Computed values

Ba2Sr2Ir2O9 (P-3m1); v2-sregTM (remark: another spin order may be lower); total spin moment per formula unit: 4.00 μB
CaFeGe2Ir (I-4m2, tetragonal); HSE06 (remark: other calculations of this phase find no net moment); total spin moment per formula unit: 3.22 μB
Ga2SbAs (Pna21); r²SCAN+rVV10; total spin moment per formula unit: 0.00 μB
AlMnSi (Fdd2, orthorhombic); r²SCAN+rVV10; total spin moment per formula unit: 0.00 μB
Sr2La8SnSi5O26 (P1); r2SCAN; total spin moment per formula unit: 0.00 μB
PbSeO4 (I41/a); r2SCAN; total spin moment per formula unit: 0.00 μB
Sc9B4C3 (R-3m); r2SCAN; total spin moment per formula unit: 0.14 μB
Br6LiV2 (Fdd2, orthorhombic); r²SCAN+U; total spin moment per formula unit: 5.00 μB
AsS3TlZn (Cmce, orthorhombic); r²SCAN+rVV10; total spin moment per formula unit: 0.00 μB
HfO4V (C2/m, monoclinic); r²SCAN+U; total spin moment per formula unit: 1.00 μB
Al3As8Ba3Fe3Li6P (Pmmn, orthorhombic); r2SCAN; total spin moment per formula unit: 0.00 μB
MoN3Tb (I41, tetragonal); r2SCAN (remark: 4f moments left out); total spin moment per formula unit: 0.00 μB
O5Pb2U (C2/c, monoclinic); r2SCAN; total spin moment per formula unit: 0.00 μB
Ni5Sc (P6/mmm, hexagonal); vdW-DF-cx; total spin moment per formula unit: 1.29 μB
LuNbO4 (P4/mmm, tetragonal); r2SCAN; total spin moment per formula unit: 0.00 μB
B4CoFe2Ni (Pm, monoclinic); r²SCAN+rVV10 (remark: doubtful; another spin order may be lower); total spin moment per formula unit: 1.49 μB
Cl4GeMn (C2/m, monoclinic); r²SCAN-L (remark: other calculations of this phase find no net moment); total spin moment per formula unit: 5.00 μB
SrCuPuO5 (C2/c); r²SCAN+U; total spin moment per formula unit: 0.00 μB
F6Li2Mn (I41/amd, tetragonal); r2SCAN (remark: the magnetic order is undecided); total spin moment per formula unit: 0.00 μB
CsH4S4Sc (I-4, tetragonal); r²SCAN+rVV10; total spin moment per formula unit: 0.00 μB
Ir2Si3 (P63/mmc); r2SCAN; total spin moment per formula unit: 0.00 μB
HNdO2 (P21, monoclinic); r²SCAN+rVV10 (remark: 4f moments left out); total spin moment per formula unit: 0.00 μB
Al4MnRh2 (R-3m, rhombohedral); LDA (remark: other calculations of this phase find no net moment); total spin moment per formula unit: 2.96 μB
Na2O4TiZn (P1, triclinic); r2SCAN; total spin moment per formula unit: 0.00 μB
La2FeO5 (Pnma); r²SCAN+U (remark: the magnetic order is undecided); total spin moment per formula unit: 4.0 μB
Hf7Ni3S14 (P-3, trigonal); r2SCAN; total spin moment per formula unit: 0.00 μB
GdNi4Sn2 (P42/mnm, tetragonal); PBE+U; total spin moment per formula unit: 0.00 μB
Cr2FeO6Pt (Cmmm, orthorhombic); PBE+U (remark: another spin order may be lower); total spin moment per formula unit: 10.25 μB
GaLa3P4 (P21/m, monoclinic); r²SCAN+rVV10; total spin moment per formula unit: 0.00 μB
AlBCu2S4 (I-4, tetragonal); r²SCAN+rVV10; total spin moment per formula unit: 0.00 μB
CGe2 (P42/ncm, tetragonal); r2SCAN; total spin moment per formula unit: 0.00 μB
Nb2CoIr9 (P4/mmm); r2SCAN; total spin moment per formula unit: 0.00 μB